{"compound": "BaAg2SnSeS3", "space_group": "P1", "method": "HSE06", "electronic part of the relative permittivity (εel)": 5.97, "index of refraction": 2.44, "refractive index anisotropy (Δn)": 0.218, "electronic zero-frequency reflectivity R(0)": 0.176, "high-frequency polarizability α∞ [Å³ per formula unit]": 30.3}
{"compound": "MgGa2S4", "space_group": "I-4", "method": "r²SCAN", "electronic part of the relative permittivity (εel)": 4.83, "ionic dielectric constant ε_ion": 2.91, "index of refraction": 2.20, "refractive index anisotropy (Δn)": 0.054, "electronic zero-frequency reflectivity R(0)": 0.140, "high-frequency polarizability α∞ [Å³ per formula unit]": 20.8}